First-principles data

Crystal & Symmetry & Theory & Result \\
\hline
beta-Ga2Se3 & Cc & vdW-DF-cx & volume of the unit cell (Z = 4) 490.2 Å³; volume per atom 24.51 Å³ \\
AgSbO3 & C2/m & SevenNet-0 (machine-learned potential) & unit cell volume (Z = 4) 299.1 Å³ \\
Nb$_{2}$TeSe$_{3}$ & P3m1 & HSE06+D3(BJ) & volume of the unit cell (6 atoms) 125.1 Å³ \\
AlRbSbH & R3m & DFT (r2SCAN) & conventional cell volume (hexagonal axes) 331.4 Å³; number of atoms in the cell 12; volume per atom 27.62 Å³ \\
V$_{2}$CrMo & P4/mmm, No. 123 & hybrid DFT (HSE06) & unit cell volume (Z = 1) 52.20 Å³ \\
In$_{3}$As$_{2}$Sb & P3m1 & DFT (PBEsol) & unit cell volume (6 atoms) 182.1 Å³; volume per atom 30.36 Å³ \\
WHgZnO$_{4}$ & Cc & r²SCAN+rVV10 & unit cell volume (28 atoms) 407.4 Å³; volume per atom 14.55 Å³ \\
4H-Cu & P6$_{3}$/mmc & DFT (PBE) & unit cell volume (4 atoms) 48.32 Å³ \\
Co$_{4}$Cu$_{3}$Ge$_{2}$ & P-3m1 & DFT (r2SCAN) & cell volume (9 atoms) 103.2 Å³ \\
MoW3 & P2/m & rMS-RPBEl & unit cell volume (4 atoms) 63.07 Å³; volume per atom 15.77 Å³ \\
SrZn$_{2}$GeSi & I4mm, No. 107 & DFT (PBEsol) & unit cell volume 191.3 Å³; number of formula units Z 2 \\
MnTiGe & Ima2 & DFT (PBE) & cell volume V (Z = 12) 515.2 Å³ \\
Ta2VFe3 & R-3m & DFT (PBEsol) & unit cell volume (hexagonal axes, 18 atoms) 232.1 Å³; volume per atom 12.89 Å³ \\
PtSn$_{3}$S$_{3}$Se$_{5}$ & P3m1 & rev-vdW-DF2 & unit cell volume 283.4 Å³; number of atoms in the cell 12 \\
Hg$_{2}$CdMg$_{2}$S$_{2}$Te$_{3}$ & Cm & DFT-LDA & unit cell volume (20 atoms) 571.1 Å³; volume per atom 28.56 Å³ \\
Zn$_{3}$Hg$_{2}$S$_{3}$Se$_{2}$ & R3m & r²SCAN+rVV10+SOC & unit-cell volume (hexagonal axes) 682.0 Å³; number of atoms in the cell 30 \\
Sc$_{2}$LaNC$_{2}$ & P-3m1 & HISS & volume of the unit cell (Z = 1) 87.00 Å³; volume per atom 14.50 Å³ \\
LaGe & Cmcm & DFT (PBEsol) & cell volume (8 atoms) 207.9 Å³ \\
Sn4GeSbI & I-4m2 & r²SCANh & conventional cell volume (14 atoms) 476.4 Å³ \\
AlSiS$_{3}$ & P-31m & HSE06+D3 & conventional cell volume 198.2 Å³; number of atoms in the cell 10 \\
AlCd$_{2}$AgTe$_{4}$ & I-42m & DFT (PBEsol) & cell volume V (16 atoms) 511.4 Å³ \\
PbAgCsF$_{6}$ & P312 & DFT (r2SCAN) & cell volume (Z = 1) 202.8 Å³ \\
fluorite-type SrCl2 & Fm-3m & PET-OMat (a learned potential that was trained on PBE), at its own relaxed structure and not DFT's & unit cell volume 349.7 Å³; number of atoms in the cell 12 \\
HgCd$_{3}$O$_{4}$ & Pm-3m & r²SCAN+SOC & unit cell volume 106.9 Å³; number of atoms in the cell 8 \\